{"compound": "As2Ca2Zn", "space_group": "No. 72", "method": "r2SCAN", "conduction-band effective mass [mₑ]": 0.50}
{"compound": "Cu2F6Fe", "space_group": "No. 14", "method": "r²SCAN+U", "average volume per atom [Å^3/atom]": 12}
{"compound": "Br3Sc", "space_group": "No. 148", "system": "calculated at 600 K", "method": "r²SCAN+rVV10", "median mean free path of heat carriers [nm]": 7.1, "median speed of heat-carrying phonons [km s⁻¹]": 1.6, "median phonon scattering time for heat-carrying modes [ps]": 4.1}
{"compound": "Sr3PdO4", "space_group": "Pmmm", "method": "HSE06", "calculated band gap [eV]": 2.0}